Compound, Symmetry, Functional, Result
double perovskite NbAlCa2O6, -, r²SCAN, volume of the conventional unit cell 221.0 Å³; number of atoms in the cell 20
Ni2YMgSi2, P-3m1, MACE-MPA-0 (machine-learned potential), volume of the conventional unit cell (6 atoms) 95.00 Å³